Simulation summary

Calculations on SrAcAgS$_3$ in Cmcm with r2SCAN+rVV10 yield an electron effective mass of 0.82 m0.
With GGA-PBEsol, we obtain for YAl2BN4 in P2/m an electron effective mass of 0.40 m0.
Calculations on PbPd2Pa2S6 in P-1 with r²SCAN yield an electron effective mass of 2.50 m0.
Calculations on Li$_2$GeCl$_4$ in I4/mmm with HSE yield an electron effective mass of 0.23 m0.
With rev-vdW-DF2, we obtain for 2H-WSe2 in P63/mmc (+1.12% shear strain between [1-100] and [11-20]) (remark: doubtful) an electron effective mass of 0.48 m0.
With r2SCAN+rVV10, we obtain for RbKPb2Cl6 in Amm2 an electron effective mass of 0.46 m0.
Calculations on Ba$_2$Mg$_2$GeSi in P$\bar{6}$m2 with r²SCAN yield an electron effective mass of 0.24 m0.
Calculations on Zn3FeCr8S16 in R3m with r²SCAN yield an electron effective mass of 5.60 m0.
With LMBJ, we obtain for RbYSSe in R3m an electron effective mass of 0.71 m0.
With r²SCAN, we obtain for RbNaInF5 in C2/c an electron effective mass of 0.62 m0.
With MS0, we obtain for Cd$_2$Mg$_4$S$_5$Se in P3m1 (under +3% shear between [11$\bar{2}$0] and [0001]) an electron effective mass of 0.29 m0.
With r2SCAN+U, we obtain for CaMg$_{30}$TiO$_{32}$ in P4/mmm an electron effective mass of 0.37 m0.
Calculations on In4Sb2S9 in P-3c1 with r²SCAN yield an electron effective mass of 0.71 m0.
Calculations on cubic Na$_3$AlH$_6$ with r²SCAN yield an electron effective mass of 0.43 m0.
Calculations on monoclinic Nd$_4$Al$_2$O$_9$ with r²SCAN yield an electron effective mass of 0.55 m0.
With r²SCAN, we obtain for ScInS2 in P63/mmc (-0.5% biaxial strain in the (10-10) plane) an electron effective mass of 0.41 m0.
Calculations on orthorhombic-I ZrO$_2$ with r²SCAN yield an electron effective mass of 2.00 m0.
Calculations on SbNH$_3$F$_6$ in C2/c with r2SCAN+rVV10 yield an electron effective mass of 0.98 m0.
With r²SCAN, we obtain for Nb2CoIrGe2 in Pm an electron effective mass of 0.29 m0.
With optB88-vdW, we obtain for LuSbO$_4$ in C2/m an electron effective mass of 0.51 m0.
With r²SCAN, we obtain for RbSF$_5$ in Pnma an electron effective mass of 1.50 m0.
With r2SCAN+rVV10, we obtain for C$_4$H$_2$N$_2$O$_2$STl$_2$ in P2$_1$/c an electron effective mass of 0.93 m0.
With TASK, we obtain for PbSnS$_2$ in Amm2 (+2% biaxial strain parallel to (001)) (remark: doubtful: the k-points may have missed a band edge, or a crossing of bands) an electron effective mass of 0.24 m0.
Calculations on C$_6$H$_6$Cl$_2$FeN$_2$S$_2$ in C2/c with r2SCAN+rVV10 yield an electron effective mass of 19.00 m0.
Calculations on N in P-1 (at 3 GPa) with r2SCAN-L yield an electron effective mass of 1.18 m0.
Calculations on Al$_5$PAs$_3$Sb in Imm2 with r²SCAN (remark: doubtful) yield an electron effective mass of 0.36 m0.
Calculations on Ga2Al2PAs3 in P3m1 (+2% uniaxial strain along [0001], other dimensions held) with r²SCAN (remark: doubtful) yield an electron effective mass of 0.33 m0.
Calculations on C$_{12}$H$_{16}$Cl$_2$N$_2$Si in P$\bar{1}$ with r2SCAN+rVV10 yield an electron effective mass of 9.70 m0.
With r²SCAN, we obtain for K3Na2TlF6 in C2/m an electron effective mass of 0.92 m0.
With r²SCAN, we obtain for Sn3(PO4)2 in P21/c an electron effective mass of 1.10 m0.
With SCAN+rVV10, we obtain for Bi$_3$AsTe$_6$ in R3m (remark: doubtful: the gap is so narrow that the bands may be inverted) an electron effective mass of 0.10 m0.
Calculations on In$_4$GeP$_2$S in I$\bar{4}$2m with mBEEF yield an electron effective mass of 0.06 m0.